Computed values

CdHg2O6Se in P-1 by r2SCAN meta-GGA → C24 -2.5 GPa, C25 0.9 GPa, C26 -0.4 GPa, C34 -2.9 GPa, C35 1.6 GPa, C36 5.3 GPa